Calculated properties

formula & functional & remark & theoretical Tauc optical gap [eV] & refractive index n at λ = 633 nm \\
\hline
glassy 46SiO2-39.1HfO2-14.9Al2O3 (mol%) & r²SCAN with HSE06's shift & a learned potential made the glass & 6.110 & 1.725 \\
glassy 45.5Al2O3-27.3HfO2-21.2TiO2-6.1La2O3 (mol%) & r²SCAN with HSE06's shift & a learned potential made the glass & 4.386 & 1.902 \\